[r²SCAN] Ta₄Cr₃ [P6/mmm]: mean net atomic charge of Ta from Bader analysis = 0.26 e, mean net atomic charge of Cr from Bader analysis = -0.35 e
[r²SCAN+U] KUNb₆Cl₁₈ [R3]: mean net atomic charge of K from Bader analysis = 0.91 e, mean net atomic charge of U from Bader analysis = 2.16 e, mean net atomic charge of Nb from Bader analysis = 1.39 e, mean net atomic charge of Cl from Bader analysis = -0.63 e
[r²SCAN+rVV10] CuHgI₃ [C2/m]: mean net atomic charge of Cu from Bader analysis = 0.38 e, mean net atomic charge of Hg from Bader analysis = 0.42 e, mean net atomic charge of I from Bader analysis = -0.27 e
[r²SCAN+U] KMnF₄·H₂O [C2/c]: mean net atomic charge of K from Bader analysis = 0.91 e, mean net atomic charge of Mn from Bader analysis = 2.02 e, mean net atomic charge of O from Bader analysis = -1.24 e, mean net atomic charge of H from Bader analysis = 0.65 e, mean net atomic charge of F from Bader analysis = -0.75 e
[r²SCAN] Ag₂Au₄Zn₅ [P2/m]: mean net atomic charge of Ag from Bader analysis = 0.07 e, mean net atomic charge of Au from Bader analysis = -0.59 e, mean net atomic charge of Zn from Bader analysis = 0.45 e
[r²SCAN] Y₃Au₂Ga [P4/mmm]: mean net atomic charge of Y from Bader analysis = 1.65 e, mean net atomic charge of Au from Bader analysis = -1.75 e, mean net atomic charge of Ga from Bader analysis = -1.47 e
[r²SCAN] U₂Ru₃Si₅ [C2/c]: mean net atomic charge of U from Bader analysis = 1.57 e, mean net atomic charge of Ru from Bader analysis = -1.09 e, mean net atomic charge of Si from Bader analysis = 0.03 e
[r²SCAN] AgHgPuO5 [C2/c]: mean net atomic charge of Ag from Bader analysis = 0.79 e, mean net atomic charge of Hg from Bader analysis = 1.06 e, mean net atomic charge of Pu from Bader analysis = 2.76 e, mean net atomic charge of O from Bader analysis = -0.92 e
[r²SCAN] Pd₂PtZn₈ [C2/m]: mean net atomic charge of Pd from Bader analysis = -0.62 e, mean net atomic charge of Pt from Bader analysis = -1.06 e, mean net atomic charge of Zn from Bader analysis = 0.29 e
[r²SCAN] C14 ErMg₂: mean net atomic charge of Er from Bader analysis = 0.87 e
[r²SCAN+rVV10] Pd(NH₃)₄Cl₂·4NH₃ [P2₁/c]: mean net atomic charge of Pd from Bader analysis = 0.74 e, mean net atomic charge of N from Bader analysis = -1.15 e, mean net atomic charge of H from Bader analysis = 0.42 e, mean net atomic charge of Cl from Bader analysis = -0.78 e
[r²SCAN] Mn₂Ni₂IrPtAl₂ [P4̄m2]: mean net atomic charge of Mn from Bader analysis = 0.83 e, mean net atomic charge of Ni from Bader analysis = -0.48 e, mean net atomic charge of Ir from Bader analysis = -2.50 e, mean net atomic charge of Pt from Bader analysis = -2.22 e, mean net atomic charge of Al from Bader analysis = 2.01 e
[r²SCAN] KLiHfO₃ [Cmcm]: mean net atomic charge of K from Bader analysis = 0.85 e, mean net atomic charge of Li from Bader analysis = 0.86 e, mean net atomic charge of Hf from Bader analysis = 2.64 e, mean net atomic charge of O from Bader analysis = -1.45 e
[r²SCAN+rVV10] Rb₂SrPbSb₂ [Ibam]: mean net atomic charge of Rb from Bader analysis = 0.74 e, mean net atomic charge of Sr from Bader analysis = 1.32 e, mean net atomic charge of Pb from Bader analysis = 0.19 e, mean net atomic charge of Sb from Bader analysis = -1.50 e
[r²SCAN] Ti₆Nb₃Au [P2₁/m]: mean net atomic charge of Ti from Bader analysis = 0.78 e, mean net atomic charge of Nb from Bader analysis = -0.93 e, mean net atomic charge of Au from Bader analysis = -1.91 e
[r²SCAN] NaLuS2 [R-3m]: mean net atomic charge of Na from Bader analysis = 0.87 e, mean net atomic charge of Lu from Bader analysis = 1.99 e, mean net atomic charge of S from Bader analysis = -1.43 e
[r²SCAN] WRh₃Ir₂ [Pmmn]: mean net atomic charge of W from Bader analysis = 1.21 e, mean net atomic charge of Rh from Bader analysis = -0.11 e, mean net atomic charge of Ir from Bader analysis = -0.44 e
[r²SCAN+rVV10] Hf₄AsTe₅ [C2/m]: mean net atomic charge of Hf from Bader analysis = 1.70 e, mean net atomic charge of As from Bader analysis = -1.94 e, mean net atomic charge of Te from Bader analysis = -0.97 e
[r²SCAN] KLiSiAs₂ [C2/m]: mean net atomic charge of K from Bader analysis = 0.80 e, mean net atomic charge of Li from Bader analysis = 0.86 e, mean net atomic charge of Si from Bader analysis = 1.05 e, mean net atomic charge of As from Bader analysis = -1.35 e
[r²SCAN] CaPdPtAl₂ [P4/nmm]: mean net atomic charge of Ca from Bader analysis = 1.45 e, mean net atomic charge of Pd from Bader analysis = -1.69 e, mean net atomic charge of Pt from Bader analysis = -3.27 e, mean net atomic charge of Al from Bader analysis = 1.76 e
[r²SCAN] Ti₂IrCu [Cmcm]: mean net atomic charge of Ti from Bader analysis = 1.45 e, mean net atomic charge of Ir from Bader analysis = -2.10 e, mean net atomic charge of Cu from Bader analysis = -0.79 e
[r²SCAN] Pt₅AlSb [P4/mmm]: mean net atomic charge of Pt from Bader analysis = -0.62 e, mean net atomic charge of Al from Bader analysis = 2.20 e, mean net atomic charge of Sb from Bader analysis = 0.88 e
[r²SCAN] Sr₄RhPd [C2/c]: mean net atomic charge of Sr from Bader analysis = 1.07 e, mean net atomic charge of Rh from Bader analysis = -2.05 e, mean net atomic charge of Pd from Bader analysis = -2.22 e
[r²SCAN] CoPd₃Al₆ [P3m1]: mean net atomic charge of Co from Bader analysis = -2.64 e, mean net atomic charge of Pd from Bader analysis = -2.61 e, mean net atomic charge of Al from Bader analysis = 1.74 e
[r²SCAN] ErAsTe [Pnma]: mean net atomic charge of Er from Bader analysis = 1.73 e, mean net atomic charge of As from Bader analysis = -0.65 e, mean net atomic charge of Te from Bader analysis = -1.08 e
[r²SCAN] Hf₂Cu₂Al₃ [Cmcm]: mean net atomic charge of Hf from Bader analysis = 1.01 e, mean net atomic charge of Cu from Bader analysis = -1.15 e, mean net atomic charge of Al from Bader analysis = 0.10 e
[r²SCAN+U] K₄NpPu₃O₈ [R3̄m]: mean net atomic charge of K from Bader analysis = 0.80 e, mean net atomic charge of Np from Bader analysis = 2.06 e, mean net atomic charge of Pu from Bader analysis = 1.99 e, mean net atomic charge of O from Bader analysis = -1.40 e
[r²SCAN+U] Ba₃FeSbO₇ [I4mm]: mean net atomic charge of Ba from Bader analysis = 1.56 e, mean net atomic charge of Fe from Bader analysis = 1.83 e, mean net atomic charge of Sb from Bader analysis = 3.04 e, mean net atomic charge of O from Bader analysis = -1.36 e
[r²SCAN] YMgNi [P6̄2m]: mean net atomic charge of Y from Bader analysis = 1.46 e, mean net atomic charge of Mg from Bader analysis = 1.29 e, mean net atomic charge of Ni from Bader analysis = -2.75 e
[r²SCAN] BaAgRhF6 [P312]: mean net atomic charge of Ag from Bader analysis = 0.78 e, mean net atomic charge of Ba from Bader analysis = 1.77 e, mean net atomic charge of Rh from Bader analysis = 1.68 e, mean net atomic charge of F from Bader analysis = -0.70 e
[r²SCAN] Zr5Ru4Ga [P4/mmm]: mean net atomic charge of Zr from Bader analysis = 1.47 e, mean net atomic charge of Ru from Bader analysis = -1.56 e, mean net atomic charge of Ga from Bader analysis = -1.10 e
[r²SCAN] Ta₃W [Cmcm]: mean net atomic charge of Ta from Bader analysis = 0.29 e, mean net atomic charge of W from Bader analysis = -0.88 e